Simulation summary

When the (010) AgW3 surface (Immm, #71) (thickness t = 4.4 Å) is calculated with optB88-vdW (remark: doubtful), the electronic DOS in a window of about ±0.2 eV centered on the Fermi energy is 0.885 states/eV per atom.
When PdSbAs (Pmn21) (-0.8% biaxial strain in the (001) plane) is calculated with r²SCAN-L, the electronic DOS in a window of about ±0.2 eV centered on the Fermi energy is 0.411 states/eV per atom, the E_strain is 1.633 meV atom⁻¹ and the mean in-plane stress σ∥ (positive = tensile) is -1.473 GPa.